- Au3KS2 in P-3m1: HSE06 unit cell volume (Z = 1) 177.3 Å³, volume per atom 29.55 Å³
- Ga19O40SbSn5 in Cm: r2SCANh unit-cell volume (Z = 2) 1517 Å³
- AlNb in P4/nmm: WC unit-cell volume (Z = 2) 68.52 Å³, volume per atom 17.13 Å³
- VGeO4 in I-4: HSE06 unit cell volume (Z = 2) 220.8 Å³, volume per atom 18.40 Å³